At the r2SCAN shifted to the HSE06 gap level, triclinic silver(II) sulfate (AgSO4) (space group P-1) shows a long-wavelength limit of the optical refractive index n∞ of 2.35, an electronic part of the relative permittivity (εel) of 5.50, a Δn(λ → ∞) of 1.087, a Δn at 589 nm of 4.872 and an energy at which direct absorption first reaches 1 per micrometre of 2.02 eV.